We ran r2SCAN with the coupling to phonons on LaCuSi2 in Cmcm and found that its r2SCAN Sommerfeld coefficient is 3.38 mJ/(mol K²).

We ran r2SCAN with the coupling to phonons on N8Sc3Zr5 in R-3m and found that its r2SCAN Sommerfeld coefficient is 14.62 mJ/(mol K²).

We ran r2SCAN with the coupling to phonons on AlC2TaTi2 in P63/mmc and found that its r2SCAN Sommerfeld coefficient is 6.53 mJ/(mol K²).

We ran r2SCAN with the coupling to phonons on NO5Sc6 in Pmmm and found that its r2SCAN Sommerfeld coefficient is 18.84 mJ/(mol K²).

We ran r2SCAN with the coupling to phonons on COZr2 in C2/c and found that its r2SCAN Sommerfeld coefficient is 4.12 mJ/(mol K²).